Simulation summary

* Ca2TiVO6 (space group P21/m): r2SCAN+U shifted to the HSE06 gap computed excess of the optical onset over the energy gap 0.27 eV, direct optical absorption onset E_onset at 10 μm⁻¹ 3.76 eV, α at 589 nm (direct transitions only) 0.00 per μm, maximum theoretical PV efficiency for a 0.5-micrometer-thick absorber (direct absorption only) 12.1 %
* Cs5AgI4 (space group I4/mmm): r2SCAN+rVV10 shifted to the HSE06 gap computed excess of the optical onset over the energy gap 0.00 eV, direct optical absorption onset E_onset at 10 μm⁻¹ 2.97 eV, α at 589 nm (direct transitions only) 3.9 per μm, maximum theoretical PV efficiency for a 0.5-micrometer-thick absorber (direct absorption only) 20.7 %
* Rb2CuRhBr6 (space group P-3m1): r2SCAN+rVV10 shifted to the HSE06 gap computed excess of the optical onset over the energy gap 0.01 eV, direct optical absorption onset E_onset at 10 μm⁻¹ 1.93 eV, maximum theoretical PV efficiency for a 0.5-micrometer-thick absorber (direct absorption only) 29.4 %
* Nb2Co2GaSb (space group I-42d): r2SCAN shifted to the HSE06 gap computed excess of the optical onset over the energy gap 0.36 eV, direct optical absorption onset E_onset at 10 μm⁻¹ 1.96 eV, α at 589 nm (direct transitions only) 17 per μm, maximum theoretical PV efficiency for a 0.5-micrometer-thick absorber (direct absorption only) 24.7 %
* Rb2MgThTe4 (space group P2/m): r2SCAN+rVV10 shifted to the HSE06 gap computed excess of the optical onset over the energy gap 0.56 eV, direct optical absorption onset E_onset at 10 μm⁻¹ 2.79 eV, α at 589 nm (direct transitions only) 0.42 per μm, maximum theoretical PV efficiency for a 0.5-micrometer-thick absorber (direct absorption only) 13.7 %
* Ce3UN6 (space group R-3): r2SCAN shifted to the HSE06 gap computed excess of the optical onset over the energy gap 0.04 eV, direct optical absorption onset E_onset at 10 μm⁻¹ 2.60 eV, α at 589 nm (direct transitions only) 0.00 per μm, maximum theoretical PV efficiency for a 0.5-micrometer-thick absorber (direct absorption only) 12.0 %
* Tb7NiI12 (space group R-3): r2SCAN+rVV10 shifted to the HSE06 gap (remark: 4f levels left out) computed excess of the optical onset over the energy gap 0.23 eV, direct optical absorption onset E_onset at 10 μm⁻¹ 0.81 eV, α at 589 nm (direct transitions only) 8.5 per μm, maximum theoretical PV efficiency for a 0.5-micrometer-thick absorber (direct absorption only) 4.5 %
* Ca3PuHf2N6 (space group C2/m): r2SCAN shifted to the HSE06 gap computed excess of the optical onset over the energy gap 0.04 eV, direct optical absorption onset E_onset at 10 μm⁻¹ 1.93 eV, α at 589 nm (direct transitions only) 14 per μm, maximum theoretical PV efficiency for a 0.5-micrometer-thick absorber (direct absorption only) 31.7 %